First-principles data

full-Heusler Pd2MgSb by PBEsol + SOC => ħω_ph at 50% of cumulative ρ(77 K) 6.2 meV